Calculated properties

* tetragonal Cu2 Ra1 S2 (space group I4/mmm): r2SCAN volume of the conventional unit cell 199.5 Å³, number of atoms in the cell 10
* SrLuAgTe3 (space group P21/m): r2SCAN+rVV10 cell volume 366.0 Å³, number of atoms in the cell 12
* monoclinic La10 N1 P1 (space group P2/m): PBEsol volume of the unit cell (Z = 1) 381.2 Å³, volume per atom 31.77 Å³
* monoclinic Ga8 Sc1 Sr1 (space group C2/m): PBEsol cell volume (20 atoms) 391.1 Å³
* monoclinic Ag8 F28 Ga4 Mg3 Mo1 (space group Pm): r2SCAN unit-cell volume (44 atoms) 574.2 Å³
* trigonal Al1 Bi1 Cs1 H1 (space group P3m1): HSE06 unit cell volume 121.7 Å³, number of formula units Z 1
* orthorhombic Fe1 Ga5 Rh6 (space group Cmmm): r2SCAN unit cell volume (Z = 2) 323.3 Å³
* triclinic Ge3 K3 N5 (space group P-1): r2SCAN unit cell volume 345.4 Å³, number of atoms in the cell 22, volume per atom 15.70 Å³
* trigonal Se6 Sn1 Ta1 Zr1 (space group P3m1): HSE06+D3(BJ) volume of the conventional unit cell (9 atoms) 204.9 Å³
* α-LiAlO$_2$: rigid-ion Morse (force field) cell volume V (hexagonal axes, Z = 3) 95.33 Å³
* MgCd2S3 (space group P63mc): PBE volume of the conventional unit cell 300.9 Å³, number of formula units Z 2
* B-type Sc$_2$O$_3$ (space group C2/m): rigid-ion Morse (force field) unit cell volume 347.5 Å³, number of formula units Z 6
* rhombohedral Cl7 Cr1 Mn2 (space group R-3m): r2SCAN+rVV10 volume of the unit cell (hexagonal axes, Z = 6) 1412 Å³
* orthorhombic Ba1 O6 Sr1 Ti2 (space group Amm2): r2SCAN cell volume V 249.3 Å³, number of formula units Z 2
* tetragonal Ge1 O4 Si1 (space group P-42$_1$m): r2SCAN cell volume V 102.6 Å³, number of formula units Z 2, volume per atom 8.546 Å³
* hexagonal Ba1 Se6 Ta3 (space group P-62m): r2SCAN+rVV10 unit cell volume 513.4 Å³, number of atoms in the cell 20
* LuAlTa2N4O2 (space group Fmm2): PBEsol unit cell volume 482.7 Å³, number of atoms in the cell 40
* tetragonal C1 Hf1 N1 Ti1 (space group P4/mmm): PBE cell volume (4 atoms) 44.34 Å³, volume per atom 11.08 Å³
* orthorhombic Al3 Nb1 Ru4 (space group Pmmm): LDA volume of the conventional unit cell 109.1 Å³, number of atoms in the cell 8
* tetragonal B1 Mg3 N3 (space group P4/mmm): LDA unit cell volume (Z = 1) 72.28 Å³
* Sn3Bi2 (space group Pn-3m): PET-OMAD-S (machine-learned potential) unit cell volume (10 atoms) 370.9 Å³, volume per atom 37.09 Å³
* tetragonal Bi2 Ge1 Mg1 (space group I-42d): PBEsol cell volume V (Z = 4) 544.8 Å³, volume per atom 34.05 Å³
* Sr2HfZrP4 (space group P-1): MACE-MPA-0 (machine-learned potential) volume of the unit cell 368.0 Å³, number of atoms in the cell 16
* cubic Cu2 O1 (space group Fd-3m): r2SCAN unit cell volume (Z = 8) 587.3 Å³